Simulation summary

r2SCAN+rVV10 gives BaZn [R$\bar{3}$m, rhombohedral] a layer strain when freed of 0.0 %, a layer spacing in the crystal of 8.30 Å and a shortest contact between layers of 4.90 Å.